orthorhombic CaSn2Se3 (space group Immm) was studied in PBEsol, where its unit cell volume (Z = 2) equals 315.7 Å³.